At the PET-OMAD-S (machine-learned potential) level, MoPt (space group No. 123) shows a unit cell volume of 29.70 Å³, a number of atoms in the cell of 2 and a volume per atom of 14.85 Å³.

According to r2SCAN+rVV10, orthorhombic SrHfO3 (space group No. 62) has a unit-cell volume (20 atoms) of 270.8 Å³.

At the r2SCAN+rVV10 level, Na2TiF6 (space group No. 150) shows a unit cell volume of 360.7 Å³ and a number of formula units Z of 3.

According to PBEsol, Rb2TeF6 (space group Fm-3m) has a volume of the unit cell of 678.2 Å³ and a number of atoms in the cell of 36.

According to CHGNet 0.3.0 (machine-learned potential), Sr2CuZnO4 (space group No. 123) has a unit cell volume of 128.3 Å³, a number of atoms in the cell of 8 and a volume per atom of 16.04 Å³.

According to PET-MAD-S 1.6+D3(BJ) (machine-learned potential), Ti2AsPCl2 (space group No. 6) has a volume of the conventional unit cell of 121.9 Å³ and a number of formula units Z of 1.

According to r²SCAN, HgAsP (space group I212121) has a unit cell volume (12 atoms) of 290.8 Å³ and a volume per atom of 24.23 Å³.

At the HSE06 level, MoWAl (space group No. 42) shows a conventional cell volume of 553.4 Å³, a number of formula units Z of 12 and a volume per atom of 15.37 Å³.